{"compound": "SrPd3Sn", "space_group": "Imma", "method": "r²SCAN", "distance to the convex hull [meV per atom]": 72, "atomization energy per atom [eV per atom]": 4.08, "density of states at the Fermi level [per eV per atom]": 0.44, "γ_bare [mJ/(mol K²)]": 5.15, "theoretical density [g/cm³]": 7.67, "E_form (SOC) [eV per atom]": -0.599}